Stillinger-Weber (force field) gives ZnCd2Te3 (I-4m2) a unit cell volume of 383.9 Å³ and a number of atoms in the cell of 12.
mBEEF gives CaAgCsTe2 (I-4m2) a unit cell volume (10 atoms) of 391.7 Å³.
PBEsol gives Te2SeSO8 (Cm) a unit cell volume of 360.7 Å³ and a number of formula units Z of 2.
r2SCAN gives Sn4Au2NiCo (C2/m) a unit cell volume (16 atoms) of 310.9 Å³ and a volume per atom of 19.43 Å³.
r2SCAN+D3(BJ) gives VTaO5 (Pmn21) a unit cell volume (14 atoms) of 180.1 Å³ and a volume per atom of 12.86 Å³.
r2SCAN+rVV10 gives C26H28CoN4O12 (P-1) a unit cell volume (71 atoms) of 674.5 Å³.
MACE-MPA-0 (machine-learned potential) predicts that Hf2PbSr3O9 (P-3m1) has a unit cell volume (15 atoms) of 219.5 Å³.
r2SCAN predicts that Co2Lu2I (P-6m2) has a unit cell volume (Z = 1) of 111.9 Å³.
PET-MAD-S 1.6 (machine-learned potential) gives LaGeS (P4/nmm) a unit cell volume (6 atoms) of 145.1 Å³.
r2SCAN predicts that LiY (P-3m1) has a unit cell volume (Z = 2) of 115.3 Å³.
r2SCAN+rVV10 predicts that HoScO3 (Pnma) has a unit cell volume (Z = 4) of 240.0 Å³ and a volume per atom of 12.00 Å³.
PBEsol predicts that AlRu3 (Pm-3n) has a unit cell volume (8 atoms) of 109.9 Å³.
MACE-MPA-0+D3(BJ) (machine-learned potential) gives Al2PSb (R3m) a unit cell volume (hexagonal axes) of 577.3 Å³ and a number of formula units Z of 6.
r2SCAN gives Ni2SrB2C (I4/mmm) a unit cell volume of 138.6 Å³, a number of atoms in the cell of 12 and a volume per atom of 11.55 Å³.
r2SCAN predicts that BaLi2P4 (Fddd) has a unit cell volume of 1148 Å³, a number of atoms in the cell of 56 and a volume per atom of 20.50 Å³.
PBE gives WVC (Pmn21) a unit cell volume of 70.61 Å³ and a number of formula units Z of 2.
PBE+U predicts that CoCdRbF5 (Imma) has a unit cell volume (32 atoms) of 570.6 Å³.
PET-OMAD-S (machine-learned potential) predicts that MgGa3 (Pm-3m) has a unit cell volume (4 atoms) of 70.87 Å³.
AM05 gives Hf3Sb (Pm-3n) a unit cell volume of 165.9 Å³ and a number of atoms in the cell of 8.
PBEsol gives AlAuAg7GeSb (Cm) a unit cell volume of 381.3 Å³ and a number of atoms in the cell of 22.
r2SCAN+rVV10 gives HgTl3 (R-3m) a unit cell volume (hexagonal axes, Z = 3) of 334.7 Å³ and a volume per atom of 27.89 Å³.
PBEsol predicts that ScMn3S4 (R-3m) has a unit cell volume (hexagonal axes, 24 atoms) of 391.3 Å³.
SevenNet-0 (machine-learned potential) gives Si5CGe4 (R3m) a unit cell volume (hexagonal axes) of 583.4 Å³, a number of formula units Z of 3 and a volume per atom of 19.45 Å³.
r2SCAN gives PdPtAl4 (P4/mmm) a unit cell volume (Z = 1) of 102.8 Å³.